We ran r2SCAN on Hf2ON2 (P1, triclinic) and found that its calculated direct band gap is 2.38 eV and its calculated electronic band gap E_g with SOC included is 2.33 eV.

When Na2(O2)Br (C2/c, monoclinic) is calculated with HSE06, the calculated direct band gap is 2.65 eV.

We ran HSE06 on Mg4Te3S (P-43m) and found that its calculated direct band gap is 2.87 eV and its calculated electronic band gap E_g with SOC included is 2.62 eV.

We ran HSE06 on ErBi2O4I (P4/mmm) (remark: 4f levels left out) and found that its calculated direct band gap is 2.72 eV.